Calculated properties

DFT (LDA) run on ZrNbMnFe [F-43m, cubic] finished: unit-cell volume (Z = 4) = 226.3 Å³
DFT (r2SCAN) run on Ti2Co2GeSi [P-6, hexagonal] finished: unit-cell volume (18 atoms) = 235.7 Å³, volume per atom = 13.09 Å³
LAK run on InAlB2N4 [I-42m, tetragonal] finished: unit-cell volume = 147.5 Å³, number of formula units Z = 2, volume per atom = 9.222 Å³
r2SCAN+D3(BJ)-ATM run on Cu5Ge [R32, rhombohedral] finished: unit-cell volume (hexagonal axes, 18 atoms) = 213.6 Å³
PET-OMat-S (machine-learned potential) run on Ba2CuWO6 [Fm-3m, cubic] finished: unit-cell volume (40 atoms) = 554.8 Å³
r2SCAN+rVV10 run on MgSnN2 (magnesium tin nitride) [R-3m, rhombohedral] finished: unit-cell volume (hexagonal axes, 12 atoms) = 133.6 Å³
SevenNet-l3i5 (machine-learned potential) run on PdPt3Ge4 [Pm, monoclinic] finished: unit-cell volume (Z = 1) = 135.1 Å³
PET-OMAD-S (machine-learned potential) run on TiSe2 (titanium diselenide) [P42/nmc, tetragonal] finished: unit-cell volume (Z = 2) = 123.3 Å³
DFT (r2SCAN) run on delta-Ni2Al3 finished: unit-cell volume = 67.60 Å³, number of atoms in the cell = 5, volume per atom = 13.52 Å³
DFT (r2SCAN) run on Sr3IrIn3 [C2/m, monoclinic] finished: unit-cell volume (28 atoms) = 861.6 Å³, volume per atom = 30.77 Å³
DFT-PBEsol run on CrRh2 [P63/mmc, hexagonal] finished: unit-cell volume = 76.93 Å³, number of atoms in the cell = 6
WC run on alpha-MnS [Fm-3m] (remark: not the ground state) finished: unit-cell volume = 123.6 Å³, number of atoms in the cell = 8
DFT-PBEsol run on chalcopyrite copper aluminum disulfide finished: unit-cell volume = 291.0 Å³, number of atoms in the cell = 16
SevenNet-0 (machine-learned potential) run on Zr3TiSb2As2 [P-6m2] finished: unit-cell volume = 348.2 Å³, number of formula units Z = 2
DFT (LDA) run on ZnPd2Cu [Fm-3m, cubic] finished: unit-cell volume (16 atoms) = 206.8 Å³, volume per atom = 12.93 Å³
DFT-PBE run on Cs2Pb3S4 [Ibam] finished: unit-cell volume = 1392 Å³, number of atoms in the cell = 36